orthorhombic Hf2LiN3 in Cmcm, no. 63 was studied in hybrid DFT (HSE06), where its conventional cell volume equals 319.0 Å³ and its number of formula units Z equals 4.

monoclinic Ga13O6Se9 in C2, no. 5 was studied in DFT (r2SCAN), where its conventional cell volume equals 2271 Å³, its number of formula units Z equals 4 and its volume per atom equals 20.28 Å³.

RbPO3 in P212121 was studied in DFT (r2SCAN), where its volume of the conventional unit cell (20 atoms) equals 331.4 Å³.

Within DFT (r2SCAN), trigonal CaBa2S3 in P-3m1, no. 164 is found to have a conventional cell volume (Z = 1) of 177.5 Å³.

Ta5TiC6 in C2/m was studied in SevenNet-0 (machine-learned potential), where its conventional cell volume (24 atoms) equals 266.2 Å³.

Within DFT (r2SCAN), tetragonal Hf4Ge4Se3S in I4mm, no. 107 is found to have a cell volume V of 443.5 Å³, a number of formula units Z of 2 and a volume per atom of 18.48 Å³.

Within DFT (r2SCAN), orthorhombic GaPdMg in Pnma, no. 62 is found to have a unit cell volume of 197.9 Å³ and a number of atoms in the cell of 12.

Zr2CN in P4/nmm was studied in DFT (PBEsol), where its unit cell volume equals 98.15 Å³ and its number of atoms in the cell equals 8.

Within PET-MAD-S 1.6 (machine-learned potential), Ga2S2Te in I41md is found to have a conventional cell volume (20 atoms) of 517.4 Å³ and a volume per atom of 25.87 Å³.

monoclinic CrMn2SbO6 in P21/c, no. 14 was studied in DFT (r2SCAN), where its unit cell volume equals 211.6 Å³ and its number of formula units Z equals 2.

Within DFT (r2SCAN), tetragonal ScCu3Ba2O6 in P4/mmm, no. 123 is found to have a unit cell volume (12 atoms) of 170.4 Å³.

Within DFT (r2SCAN), tetragonal KCsCl2 in P4/mmm, no. 123 is found to have a conventional cell volume of 127.4 Å³ and a number of formula units Z of 1.

orthorhombic MnK2S2 in Ibam, no. 72 was studied in r2SCAN+rVV10, where its cell volume V equals 522.2 Å³, its number of atoms in the cell equals 20 and its volume per atom equals 26.11 Å³.

Within DFT (PBEsol), monoclinic NbZrHfN3 in C2, no. 5 is found to have a unit cell volume of 134.8 Å³ and a number of formula units Z of 2.

Within r2SCAN+rVV10, PtGeS in Pca21 is found to have a unit-cell volume of 203.3 Å³, a number of formula units Z of 4 and a volume per atom of 16.94 Å³.

Within DFT (r2SCAN), cubic Pt7Pd in Fm-3m, no. 225 is found to have a volume of the conventional unit cell of 486.7 Å³ and a number of atoms in the cell of 32.

Within DFT (r2SCAN), cubic CuAuCa2 in Fm-3m, no. 225 is found to have a volume of the unit cell of 364.2 Å³, a number of formula units Z of 4 and a volume per atom of 22.76 Å³.

tetragonal NbTaNa2O6 in P4mm, no. 99 was studied in MACE-MPA-0 (machine-learned potential), where its volume of the unit cell equals 129.0 Å³ and its number of formula units Z equals 1.

Within hybrid DFT (HSE06), tetragonal Hg4MgSe2Te3 in I-4m2, no. 119 is found to have a unit-cell volume of 652.2 Å³ and a number of formula units Z of 2.

Within DFT (r2SCAN), rhombohedral Al3GaHf2 in R-3m, no. 166 is found to have a volume of the unit cell (hexagonal axes) of 303.9 Å³ and a number of atoms in the cell of 18.

Within DFT (r2SCAN), tetragonal TiThAsH in P4/nmm, no. 129 is found to have a volume of the conventional unit cell (8 atoms) of 138.7 Å³.

CuGaSe2 in R-3m was studied in vdW-DF-cx, where its cell volume V (hexagonal axes) equals 280.3 Å³ and its number of atoms in the cell equals 12.

Within PET-MAD-S 1.6 (machine-learned potential), tetragonal Li2KF3 in I4/mmm, no. 139 is found to have a unit cell volume of 136.6 Å³ and a number of atoms in the cell of 12.

tetragonal CdTl2O2 in I4/mmm, no. 139 was studied in hybrid DFT (HSE06), where its cell volume V (10 atoms) equals 224.9 Å³.